{"compound": "bismuth oxysulfide (Bi2O2S)", "space_group": "Pnnm, #58", "system": "P_i defect", "method": "r2SCAN, against HSE06's band edges", "min(ET − EV, EC − ET) for the deepest defect level [eV]": 0.28}
{"compound": "brownmillerite barium indate", "system": "N_O defect", "method": "r2SCAN+rVV10, against HSE06's band edges", "min(ET − EV, EC − ET) for the deepest defect level [eV]": 0.64, "donor ionization energy ΔED from the conduction band edge [eV]": 1.60, "acceptor ionization energy [eV]": 1.55, "classical energy barrier to non-radiative capture at the defect [eV]": 0.22, "peak position of the acceptor luminescence band [eV]": 0.81}
{"compound": "In4SeS3", "space_group": "Pmn21, #31", "system": "Cd_In defect", "method": "r2SCAN+rVV10, against HSE06's band edges", "min(ET − EV, EC − ET) for the deepest defect level [eV]": 0.29, "donor ionization energy ΔED from the conduction band edge [eV]": 0.29, "dopant acceptor level above the VBM [eV]": 1.20}